Simulation summary

Cmcm LaRh(010) on Pa-3 PtP2(100); r2SCAN+rVV10 (remark: this method failed a lab check: work of separation); work per unit area to separate the interface into two free surfaces: 2.78 J m-2
TlAgCrCl6 [C2, no. 5]; r2SCAN+U+rVV10 shifted to the HSE06 gap; calculated E_onset − E_g: 0.04 eV; photon energy hν at the 10 per micron onset of direct absorption: 1.14 eV; linear absorption coefficient (direct transitions, 589 nm): 12 per μm; ideal solar cell efficiency η (thickness L = 0.5 μm, direct absorption): 29.9 %
InAsS3 [Cmc21, no. 36], F replacing S (FS), 4a (0, 0.41, 0.32); r2SCAN+rVV10 with HSE06 band edges; trap level E_t − E_v (−/+): 1.03 eV; trap depth E_c − E_t (−/+): 0.46 eV
CaHfSiO5 [C2/c, no. 15]; r2SCAN + spin-orbit coupling; valence-band spin splitting Δ_v: 0.00 meV; linear-in-k valence-band spin-splitting parameter: 0.00 eV Å; SOC-induced conduction-band spin splitting: 0.00 meV; spin-splitting parameter α of the conduction band: 0.00 eV Å
BaRhIn2, (001) film, about 8 Å thick, with Mg for the outermost In; DFT (PBEsol); N(E) within ~0.2 eV of E_F: 0.573 states/eV per atom
InAl2GaAsBi3 [Pm, no. 6]; PET-MAD-S 1.6 (machine-learned potential) (remark: without LO-TO splitting); highest phonon wavenumber at q = 0 (without LO–TO splitting): 311 1/cm
Mg2OS [Pmmn, no. 59], electron carriers; HSE06 + spin-orbit coupling; absolute Seebeck coefficient S(T = 300 K) at doping level N = 1e+18 cm⁻³: -437 μV K⁻¹; absolute Seebeck coefficient S(T = 300 K) at doping level N = 1e+19 cm⁻³: -246 μV K⁻¹; absolute Seebeck coefficient S(T = 300 K) at doping level N = 1e+20 cm⁻³: -93 μV K⁻¹; absolute Seebeck coefficient S(T = 300 K) at doping level N = 1e+21 cm⁻³: -25 μV K⁻¹
BaAuTeF [P4/nmm, no. 129]; HSE06 + spin-orbit coupling; intrinsic a-axis thermopower at 900 K: -167 μV K⁻¹; S_c (undoped, 900 K): -875 μV K⁻¹
olivine-type Mn2SiS4 [Pnma], at 300 K; r2SCAN meta-GGA; lattice contribution to the thermal conductivity along a within one grain of size 100 nm: 1.2 W/m·K; single-grain lattice thermal conductivity κ_l (b axis, 100 nm grain): 1.7 W/m·K; intragranular κ_lat along the c axis (grain size 100 nm): 2.1 W/m·K
Sr2Pd3Bi4 [Fmmm, no. 69]; r2SCAN+rVV10; mean atoms-in-molecules (AIM) basin volume for Sr: 20.9 Å3; mean atoms-in-molecules (AIM) basin volume for Pd: 22.4 Å3; mean atoms-in-molecules (AIM) basin volume for Bi: 32.6 Å3
Mg2HgSeTe2 [Cm, no. 8]; r2SCAN meta-GGA; V/N: 32 A^3/atom
Ge3TeSe2 [P21/m]; r2SCAN+rVV10; V_zz at the Te nucleus: -6.82 ×10²¹ V/m²; electric field gradient asymmetry η at the tellurium nucleus: 0.58
Y3ScO6 [Cmc21], Ni on Sc's site, in the growth that favours it most; r2SCAN with HSE06 band edges; formation energy (charge 0, Fermi level at VBM): 0.63 eV; formation energy (charge -1, Fermi level at VBM): 2.74 eV; formation energy (charge -2, Fermi level at VBM): 6.09 eV
Mn2BiTe [Pmma, no. 51]; r2SCAN meta-GGA; density: 7.59 g/cm3; E_coh per atom: 2.97 eV atom⁻¹; total DOS at the Fermi energy: 0.286 per eV per atom
Cu2AgAu [P2/m, no. 10]; DFT (PBEsol) (remark: without LO-TO splitting); highest phonon wavenumber at q = 0 (without LO–TO splitting): 224 1/cm
SnGeSe4(1 1 0) surface [I-4, no. 82]; r2SCAN+rVV10; surface ionization potential: 5.8 eV
Nb12AuAl3 [Pmmm, no. 47]; r2SCAN meta-GGA; imaginary dielectric function ε_2 (interband only) at 0.5 eV: 140; imaginary dielectric function ε_2 (interband only) at 0.75 eV: 68; imaginary dielectric function ε_2 (interband only) at 1 eV: 45; imaginary dielectric function ε_2 (interband only) at 1.25 eV: 36; imaginary dielectric function ε_2 (interband only) at 1.5 eV: 34; imaginary dielectric function ε_2 (interband only) at 2 eV: 28
ScCrTeO6(30-32) surface [P321, no. 150]; r2SCAN meta-GGA; E_surf: 1.4 J m-2
WFe2Zn [Fm-3m, no. 225]; r2SCAN meta-GGA; W 5d partial density of states at the Fermi level per eV per W atom: 0.18; Fe 3d partial density of states at the Fermi level per eV per Fe atom: 0.38; Zn 3d partial density of states at the Fermi level per eV per Zn atom: 0.010
Mg2MnIn3S8 [C2/m, no. 12]; r2SCAN meta-GGA; single-axis rms displacement u_rms (Mg, 298 K): 0.104 Å; single-axis rms displacement u_rms (Mn, 298 K): 0.101 Å; single-axis rms displacement u_rms (In, 298 K): 0.105 Å; single-axis rms displacement u_rms (S, 298 K): 0.098 Å
TaMo3Ni2 [Fmm2, no. 42]; r2SCAN meta-GGA; lowest optical-branch frequency at the BZ center (negative for an imaginary mode): 105.3 1/cm
Ga2In2TeS3Se2 [P1, no. 1]; revTPSS (remark: doubtful: it includes the strain energy of another functional's geometry); formation energy: -0.5 eV atom⁻¹
BaCuSi2P3 [P21/m, no. 11], O replacing P (OP), 4f position, fractional coordinates 0.38, 0.55, 0.25, optimal growth conditions for forming this defect; r2SCAN with HSE06 band edges; formation energy (charge +1, Fermi level at VBM): 1.40 eV; formation energy (charge 0, Fermi level at VBM): 2.49 eV; formation energy (charge -1, Fermi level at VBM): 2.88 eV
Mg2CdZnO4 [I-42m, no. 121], under biaxial strain of +0.8% in the (001) plane; r2SCAN+D3(BJ); calculated direct band gap: 1.932 eV